Simulation summary

| Compound | Method | Remark | Result |
|---|---|---|---|
| a-ZrO2-Al2O3-TiO2-SiO2 (molar ratio 40.5:15.6:24.3:19.7) | r2SCAN+rVV10 | a learned potential made the glass | mean Born charge of Al 3.01 e; mean Born charge of O -2.22 e; mean Born charge of Si 3.61 e; mean Born charge of Ti 4.52 e; mean Born charge of Zr 5.02 e |
| amorphous Si50Ge22Ti22Ba6 oxide | r2SCAN+rVV10 | a learned potential made the glass | mean Born charge of Ba 2.64 e; mean Born charge of Ge 3.44 e; mean Born charge of O -1.81 e; mean Born charge of Si 3.46 e; mean Born charge of Ti 4.00 e |
| amorphous Ge40Si27Se33 | r2SCAN+rVV10 | a learned potential made the glass | mean Born charge of Ge 0.83 e; mean Born charge of Se -1.85 e; mean Born charge of Si 0.99 e |
| a-Se61S34Sb5 | r2SCAN+rVV10 | a learned potential made the glass | mean Born charge of S -0.31 e; mean Born charge of Sb 2.55 e; mean Born charge of Se -0.03 e |
| amorphous Al78Si17Sr5 oxide | r2SCAN+rVV10 | a learned potential made the glass | mean Born charge of Al 2.73 e; mean Born charge of O -1.79 e; mean Born charge of Si 3.12 e; mean Born charge of Sr 2.49 e |
| amorphous Si53Ca47 oxynitride with 16% N | r2SCAN+rVV10 | a learned potential made the glass | mean Born charge of Ca 2.36 e; mean Born charge of N -2.17 e; mean Born charge of O -1.88 e; mean Born charge of Si 3.04 e |
| a-Ta2O5-Al2O3-HfO2 (molar ratio 60.2:25:14.8) | r2SCAN+rVV10 | a learned potential made the glass | mean Born charge of Al 3.15 e; mean Born charge of Hf 5.21 e; mean Born charge of O -2.30 e; mean Born charge of Ta 5.79 e |
| a-Al2O3-BaO-HfO2-SrO (molar ratio 36.1:29.9:17.7:16.3) | r2SCAN+rVV10 | a learned potential made the glass | mean Born charge of Al 2.58 e; mean Born charge of Ba 2.66 e; mean Born charge of Hf 4.35 e; mean Born charge of O -2.02 e; mean Born charge of Sr 2.45 e |